DFT (PBEsol) predicts that AgZnAlS3 [Cm, monoclinic] has an electron band mass of 0.19 m0. r²SCAN+rVV10 predicts that CaGa2Cl8 [C2/m, monoclinic] has an electron band mass of 0.62 m0. DFT (PBEsol) predicts that MgCd2SSe2 [Imm2, orthorhombic] has an electron band mass of 0.11 m0. r2SCAN meta-GGA predicts that Ag2ZnSiSe4 [I-4, tetragonal] has an electron band mass of 0.14 m0. HSE06 hybrid DFT predicts that AcCd2BiO6 [R3, rhombohedral] (biaxially strained by -3.6% in the (0001) plane, cell otherwise fixed) has an electron band mass of 0.31 m0. r2SCAN meta-GGA gives Ag2Mg3(AsO4)3 [C2/c, monoclinic] an electron band mass of 31.00 m0. sX-LDA predicts that Pb2P2Te5 [P-3m1, trigonal] (remark: doubtful: the gap is so narrow that the bands may be inverted) has an electron band mass of 0.10 m0. HSE06+D3 predicts that As2SSe2 [R-3m, rhombohedral] (uniaxial [11-20] strain of +2.4%) has an electron band mass of 0.15 m0. r²SCAN+rVV10 gives Ba2MgTe3 [Pnma, orthorhombic] an electron band mass of 0.42 m0. HLE17 predicts that Mg2AgGaSe4 [I-42m, tetragonal] has an electron band mass of 0.23 m0. r2SCAN meta-GGA predicts that RbCuMnTe2 [I-4m2, tetragonal] has an electron band mass of 1.16 m0. r²SCAN+U gives Li2FeV(PO4)2(OH)2 [P-1, triclinic] an electron band mass of 17.00 m0. r2SCAN meta-GGA gives InGa2AlSbP3 [Pm, monoclinic] an electron band mass of 0.16 m0. r²SCAN+rVV10 gives CsHg3Br7 [C2/m, monoclinic] an electron band mass of 0.42 m0. r2SCAN meta-GGA gives Rb2Cu2SSe [Amm2, orthorhombic] an electron band mass of 0.39 m0. r²SCAN+rVV10 gives C12H13NO [P21] an electron band mass of 2.40 m0. DFT (PBEsol) predicts that Mg3BN3 (magnesium boron nitride) [P63/m, hexagonal] has an electron band mass of 0.31 m0. r²SCAN+rVV10 predicts that Cs2PdSe8 [I41/acd] has an electron band mass of 1.10 m0. SCAN gives ZnAlPS [R3m, rhombohedral] an electron band mass of 0.37 m0. r²SCAN+rVV10 predicts that Rb4Mg3SnCl12 [Im-3m, cubic] has an electron band mass of 1.70 m0. r2SCAN meta-GGA gives ordered Ga0.5Sc0.5N [P-3m1, trigonal] an electron band mass of 0.25 m0. r²SCAN+rVV10 gives C5H10ClNO [P212121, orthorhombic] an electron band mass of 4.70 m0. GAM gives Cs2SnBr4I2 [I4/mmm, tetragonal] an electron band mass of 0.37 m0. r²SCAN+D3(BJ) predicts that SrBi2O4 [C2/m, monoclinic] has an electron band mass of 0.45 m0.